formula, space group, case, theory, remark, result
ScMgGa2, Cmcm, -, r2SCAN, -, volume per atom 19.4 Å³ per atom
Nd2Ti2O7, P21, -, HSE06, 4f levels left out, theoretical band gap 4.63 eV
Zr2SeS3, Pmn21, holes, r2SCAN+SOC, "The undoped crystal's own electrons and holes change the coefficient by 10 μV/K or more up to 10¹⁸ per cm³ at 900 K, and the second set's often at heavier doping and lower temperature too. Those values hang on the gap, and on giving electrons and holes the same relaxation time. r2SCAN usually makes a gap too narrow. HSE06 gives these bands a gap of 1.45 eV", "Seebeck coefficient (1e+18 cm⁻³ doping, 900 K) 484 μV/K; Seebeck coefficient (1e+19 cm⁻³ doping, 900 K) 497 μV/K; Seebeck coefficient (1e+20 cm⁻³ doping, 900 K) 305 μV/K; Seebeck coefficient (1e+21 cm⁻³ doping, 900 K) 126 μV/K"
K(110)/rock salt-structured TiN(001) interface, -, -, r2SCAN+rVV10, -, work of separation W_sep 0.42 J m-2; metal–substrate work of adhesion Wa (not exceeding 2σ_metal) 0.26 J m-2; contact angle (CA) 0 °; interfacial spacing d 3.01 Å
TiPd3Al, Cmcm, -, r2SCAN, -, G 38.6 GPa; E 108 GPa; Poisson's coefficient ν 0.40; density 8.82 g/cm^3; bulk modulus 175 GPa; universal anisotropy index A^U 9.2
Fe3Ge, Fm-3m, +3% biaxial (110) strain at constant perpendicular cell length, r2SCAN, -, average nearest-neighbour interatomic distance 2.516 Å; shortest bond length from Fe to its first coordination sphere 2.515 Å; largest Fe–ligand distance in the first coordination shell 2.566 Å
"amorphous SiO2/largely crystalline HfO2 with an oxide layer of 50% Be and 50% La, at 3.6×10¹⁴ cations/cm²", -, -, r2SCAN with HSE06's opening, a learned potential made the glass; this method failed its lab check, theoretical electronic band gap of the slab model 5.019 eV
LiYNiSi, F-43m, with the lattice vectors of LiYPdSi, MACE-MPA-0 (machine-learned potential), without LO-TO splitting, highest phonon wavenumber at q = 0 (without LO–TO splitting) 396 1/cm